Simulation summary

orthorhombic Ag₂GeTeS₂ [Imm2] / r2SCAN+SOC / valence spin splitting 47 meV / valence spin splitting coefficient α 1.6 eV Å / conduction spin splitting 56 meV / conduction spin splitting coefficient α 1.9 eV Å
orthorhombic NO₃Br [P2₁2₁2₁] / r2SCAN+SOC / valence spin splitting 6 meV / valence spin splitting coefficient α 0.13 eV Å / conduction spin splitting 1 meV
C8H6Cl3NO [Pc] / r2SCAN+SOC / valence spin splitting 0.00 meV / conduction spin splitting 0.00 meV
ilmenite-type ZnGeO₃ / r2SCAN+SOC / valence spin splitting 0.00 meV / valence spin splitting coefficient α 0.00 eV Å / conduction spin splitting 0.00 meV / conduction spin splitting coefficient α 0.00 eV Å
Ba2ZnTeSe5 [Cmc21] / r2SCAN+SOC / valence spin splitting 0.00 meV / conduction spin splitting 10 meV / conduction spin splitting coefficient α 0.06 eV Å
cubic LaInF₆ [Fm3̄m] / r2SCAN+SOC / valence spin splitting 0.00 meV / valence spin splitting coefficient α 0.00 eV Å / conduction spin splitting 0.00 meV / conduction spin splitting coefficient α 0.00 eV Å
PdN2F2 [C2/m] / r2SCAN+SOC / valence spin splitting 0.00 meV / valence spin splitting coefficient α 0.00 eV Å / conduction spin splitting 0.00 meV / conduction spin splitting coefficient α 0.00 eV Å
AgAuIn2S4 [I-42m] / r2SCAN+SOC / valence spin splitting 2 meV / valence spin splitting coefficient α 0.28 eV Å / conduction spin splitting 21 meV / conduction spin splitting coefficient α 1.5 eV Å
trigonal WCl₆ [P3̄m1] / r2SCAN+SOC / valence spin splitting 0.00 meV / valence spin splitting coefficient α 0.00 eV Å / conduction spin splitting 0.00 meV / conduction spin splitting coefficient α 0.00 eV Å
orthorhombic CsAuSe₂ [Cmcm] / r2SCAN+SOC / valence spin splitting 0.00 meV / valence spin splitting coefficient α 0.00 eV Å / conduction spin splitting 0.00 meV / conduction spin splitting coefficient α 0.00 eV Å
monoclinic K₃AlS₃ [C2/m] / r2SCAN+SOC / valence spin splitting 0.00 meV / valence spin splitting coefficient α 0.00 eV Å / conduction spin splitting 0.00 meV / conduction spin splitting coefficient α 0.00 eV Å
PbCd(SeO4)2 [R-3] / r2SCAN+SOC / valence spin splitting 0.00 meV / valence spin splitting coefficient α 0.00 eV Å / conduction spin splitting 0.00 meV / conduction spin splitting coefficient α 0.00 eV Å
tetragonal CsNa₂Cd₂Cl₇ [I4/mmm] / r2SCAN+SOC / valence spin splitting 0.00 meV / valence spin splitting coefficient α 0.00 eV Å / conduction spin splitting 0.00 meV / conduction spin splitting coefficient α 0.00 eV Å
rhombohedral Rb₃Sc(OH)₆ [R3̄c] / r2SCAN+SOC / valence spin splitting 0.00 meV / valence spin splitting coefficient α 0.00 eV Å / conduction spin splitting 0.00 meV / conduction spin splitting coefficient α 0.00 eV Å
monoclinic CuP₃O₈ [C2/m] / r2SCAN+SOC / valence spin splitting 0.00 meV / valence spin splitting coefficient α 0.00 eV Å / conduction spin splitting 0.00 meV / conduction spin splitting coefficient α 0.00 eV Å
C6H10N8O8Zn3 [P21/c] / r2SCAN+SOC / valence spin splitting 0.00 meV / valence spin splitting coefficient α 0.00 eV Å / conduction spin splitting 0.00 meV / conduction spin splitting coefficient α 0.00 eV Å
orthorhombic ordered Sn₀.₅Ge₀.₅S [Pmn2₁] / r2SCAN+SOC / valence spin splitting 0.00 meV / conduction spin splitting 72 meV
RbHgF [P4/nmm] / r2SCAN+SOC / valence spin splitting 0.00 meV / valence spin splitting coefficient α 0.00 eV Å / conduction spin splitting 0.00 meV / conduction spin splitting coefficient α 0.00 eV Å
orthorhombic AsF₃ [Pna2₁] / r2SCAN+SOC / valence spin splitting 0.00 meV / conduction spin splitting 6 meV
rhombohedral YAg₃Te₃ [R3̄] / r2SCAN+SOC / valence spin splitting 0.00 meV / valence spin splitting coefficient α 0.00 eV Å / conduction spin splitting 0.00 meV / conduction spin splitting coefficient α 0.00 eV Å
rhombohedral Ba₃ZnPtO₆ [R3̄c] / r2SCAN+SOC / valence spin splitting 0.00 meV / valence spin splitting coefficient α 0.00 eV Å / conduction spin splitting 0.00 meV / conduction spin splitting coefficient α 0.00 eV Å
trigonal W₂MoSe₂S₄ [P3m1] / r2SCAN+SOC / valence spin splitting 430 meV / conduction spin splitting 3 meV
cotunnite (PbCl2) [Pnma] / r2SCAN+SOC / valence spin splitting 0.00 meV / valence spin splitting coefficient α 0.00 eV Å / conduction spin splitting 0.00 meV / conduction spin splitting coefficient α 0.00 eV Å
monoclinic BF₃ [P2₁/c] / r2SCAN+SOC / valence spin splitting 0.00 meV / valence spin splitting coefficient α 0.00 eV Å / conduction spin splitting 0.00 meV / conduction spin splitting coefficient α 0.00 eV Å
tetragonal Ca₃BiP [P4/mbm] / r2SCAN+SOC / valence spin splitting 0.00 meV / valence spin splitting coefficient α 0.00 eV Å / conduction spin splitting 0.00 meV / conduction spin splitting coefficient α 0.00 eV Å
trigonal Rb₃SrPb₂F₉ [P3̄m1] / r2SCAN+SOC / valence spin splitting 0.00 meV / valence spin splitting coefficient α 0.00 eV Å / conduction spin splitting 0.00 meV / conduction spin splitting coefficient α 0.00 eV Å
monoclinic CdGa₂I₂Br₂ [C2/m] / r2SCAN+SOC / valence spin splitting 0.00 meV / valence spin splitting coefficient α 0.00 eV Å / conduction spin splitting 0.00 meV / conduction spin splitting coefficient α 0.00 eV Å
tetragonal LiCu₂AsS₄ [I4̄2m] / r2SCAN+SOC / valence spin splitting 0.00 meV / valence spin splitting coefficient α 0.08 eV Å / conduction spin splitting 0.00 meV
orthorhombic CaLaCuS₃ [Pnma] / r2SCAN+SOC / valence spin splitting 0.00 meV / valence spin splitting coefficient α 0.00 eV Å / conduction spin splitting 0.00 meV / conduction spin splitting coefficient α 0.00 eV Å
Ca3MgO4 [Cmmm] / r2SCAN+SOC / valence spin splitting 0.00 meV / valence spin splitting coefficient α 0.00 eV Å / conduction spin splitting 0.00 meV / conduction spin splitting coefficient α 0.00 eV Å
tetragonal SrMgZn₂O₄ [I4̄2m] / r2SCAN+SOC / valence spin splitting 0.00 meV / conduction spin splitting 0.00 meV
trigonal Mg₃Ge₂O₅(OH)₄ [P31m] / r2SCAN+SOC / valence spin splitting 0.00 meV / conduction spin splitting 0.00 meV